First-principles data

LDA gives rhombohedral GeSc2S2Te2 (R3m, #160) a cell volume V (hexagonal axes) of 522.0 Å³ and a number of formula units Z of 3.